formula & symmetry & system & method & remark & result \\
\hline
AlMgF$_{5}$ & C2/c, monoclinic & - & r2SCAN meta-GGA & - & second-order elastic constant C$_{44}$ 20.5 GPa; second-order elastic constant C$_{55}$ 84.4 GPa; second-order elastic constant C$_{66}$ 31.4 GPa; second-order elastic constant C$_{15}$ 64.2 GPa; second-order elastic constant C$_{25}$ -18.6 GPa; second-order elastic constant C$_{35}$ -13.8 GPa \\
SnAg$_{12}$GeS$_{2}$O$_{16}$ & I$\bar{4}$m2, tetragonal & - & MACE-MPA-0 (machine-learned potential) & - & ΔH$_{f}$ -0.84 eV per atom \\
CuLaCa & Cmcm, orthorhombic & - & r2SCAN meta-GGA & - & minimum optical phonon frequency ω$_{min}$ at the Γ point (imaginary modes negative) 48.30 cm⁻¹ \\
ZnAuPt$_{2}$ & P4/mmm, tetragonal & - & r2SCAN meta-GGA & - & calculated density 17.74 g/cm3; signed distance to the hull of all other phases (positive above) 35 meV/atom; atomisation energy per atom 4.34 eV per atom; electronic DOS g(E$_{F}$) 0.35 per eV per atom \\
P63/mmc RhTe(10-11) on P-3m1 La2O3(01-11) & - & - & r2SCAN+rVV10 with HSE06 band edges & this method failed a lab check: a barrier's change between two metals on one substrate & n-type Schottky barrier 2.74 eV; p-type Schottky barrier 2.53 eV \\
tetragonal SrSnO3 & I4/mcm & interstitial Sn, in the growth that favours it most & r2SCAN with HSE06 band edges & further charges may be stable & E$_{f}$(q = +4, E$_{F}$ = E$_{VBM}$) -3.03 eV; E$_{f}$(q = +1, E$_{F}$ = E$_{VBM}$) 4.65 eV; E$_{f}$(q = 0, E$_{F}$ = E$_{VBM}$) 8.12 eV \\
1:2 ordered perovskite barium magnesium niobate & - & Mg-site Al, at the defect's most favorable μ limit & r2SCAN with HSE06 band edges & further charges may be stable & formation energy with the Fermi level at midgap -1.53 eV \\
(010)-oriented CdMg$_{8}$Na$_{7}$OF$_{23}$ surface & Pm, monoclinic & - & r2SCAN+rVV10 & - & surface energy 0.77 J/m2 \\
CsKSnO3 & Cmcm & - & r2SCAN meta-GGA & - & Sn 5p PDOS per atom integrated over occupied states 1.0; centroid of the occupied Sn 5p PDOS (E$_{VBM}$ = 0) -2.89 eV; O 2p PDOS per atom integrated over occupied states 5.1; centroid of the occupied O 2p PDOS (E$_{VBM}$ = 0) -1.45 eV \\
Au2SnSb & P4/mmm & -0.8% uniaxial strain along [110] & PBEsol+D3 & - & DOS within ~0.2 eV of E$_{F}$ 0.443 states/eV per atom; average v$_{F}$ 11.46 10⁵ m/s \\
Mg3Ga2Se6 & R3 & - & r2SCAN+rVV10 & - & bulk elastic modulus 37 GPa \\
(221)-oriented RbB$_{5}$C surface & P4/m, tetragonal & - & r2SCAN+rVV10 & - & surface semilocal IP 3.59 eV; CBM depth below vacuum (semi-local functional) 2.36 eV \\
Li$_{3}$V$_{2}$H$_{2}$P$_{4}$O$_{16}$ & P1, triclinic & - & r2SCAN+U & - & volume per atom 10.2 Å³/atom \\
NiMgSi$_{3}$ & Cmmm, orthorhombic & - & r2SCAN meta-GGA & - & PDOS(E$_{F}$) of nickel 3d orbitals per eV per atom of Ni 0.24; PDOS(E$_{F}$) of silicon 3p orbitals per eV per atom of Si 0.22 \\
Cu2(AsO4)Cl & P21/m & at 300 K & r2SCAN meta-GGA & - & median phonon group velocity (heat-carrying modes, κ$_{max}$ direction) 2.4 km s⁻¹; median heat-carrier lifetime in the most thermally conductive direction 8.5 ps \\
In$_{5}$N$_{2}$As$_{3}$ & R3m, rhombohedral & - & DFT (PBEsol) & - & ΔH$_{f}$ 0.08 eV per atom \\